Calculated properties

r2SCAN+rVV10 gives BiIrNa (I4/mmm, tetragonal) a unit cell volume (Z = 4) of 265.0 Å³.
r2SCAN+rVV10 predicts that PuNaCl6 (P-31m, trigonal) has a unit cell volume of 239.4 Å³ and a number of formula units Z of 1.
r2SCAN+D3(BJ) gives GaInSTe (R3m, rhombohedral) a unit cell volume (hexagonal axes, 12 atoms) of 341.8 Å³ and a volume per atom of 28.49 Å³.
DFT-PBEsol gives ordered Ge0.2Si0.8C (R3m, rhombohedral) a unit cell volume (hexagonal axes, 30 atoms) of 319.5 Å³ and a volume per atom of 10.65 Å³.